Ti4AlC2 (Cmcm), (023) surface | r²SCAN | work function 3.73 eV
(11-20) C4SiTiW2 surface (No. 156), 6.4 Å film | PBEsol (remark: doubtful: the cells may differ in a second way, such as a distortion that only some of them made, so their differences needn't come from the stated change) | work function 4.57 eV
(100) In2Rh surface (No. 123), a half-occupied layer of In termination above RhIn | r²SCAN | work function 4.17 eV
Po (Pm-3m), (100) surface, ending in Po over Po | r²SCAN+rVV10 | work function 4.54 eV
(111) Ge2Os surface (No. 12) | r²SCAN | work function 4.84 eV
(001) Ni4SbSn3 surface (No. 25), Sb termination above 2 Ni | r²SCAN | work function 4.72 eV
(103) Ni2O5P surface (No. 141), O termination above P | r²SCAN | work function 7.49 eV
GaO (P41212), (001) surface, 13.5 Å film | HSEsol | work function 5.37 eV
(001) BiLaPd6 surface (No. 123), a half-occupied layer of PdBi termination above 2 Pd | r²SCAN | work function 4.24 eV
(100) Al2CoMn surface (No. 139) | r²SCAN | work function 4.78 eV
(0001) InSc2 surface (No. 194), a half-occupied layer of Sc termination above ScIn | r²SCAN | work function 3.04 eV
SmZnTl (P63/mmc), (11-24) surface, ending in SmZnTl over SmZnTl | r²SCAN | work function 3.63 eV
(110) Al5CuRu4 surface (No. 123), 8.5 Å film | BEEF-vdW | work function 4.93 eV
TiRh4Zn2Al (P4/mmm), (101) surface, ending in 2 Rh over TiAl | r²SCAN | work function 4.49 eV
(001) Ni2Sn2Sr surface (No. 129), a half-occupied layer of Sr termination above Ni | r²SCAN | work function 2.00 eV
(2-1-11) Co7Ni2 surface (No. 162) | r²SCAN | work function 5.00 eV
(10-11) InSnTe2 surface (No. 166) | r²SCAN+rVV10 | work function 4.29 eV
(110) Mn5Ta4V surface (No. 123), Mn5Ta4V termination above Mn5Ta4V | r²SCAN | work function 4.71 eV
Cu2MnTi3S8 (R-3m), (10-11) surface, ending in Cu over 4 S | r²SCAN | work function 5.84 eV
(210) BeMgSi surface (No. 216) | r²SCAN | work function 4.06 eV
(210) AsCoRh surface (No. 62), As termination above Rh | r²SCAN | work function 4.64 eV
(100) TaW surface (No. 2), 10.5 Å film | r²SCAN+rVV10 | work function 4.03 eV
(10-13) S2Zr3 surface (No. 194) | r²SCAN | work function 3.79 eV
(001) BaIn2PdSn surface (No. 107), Pd termination above 2 In | r²SCAN | work function 4.48 eV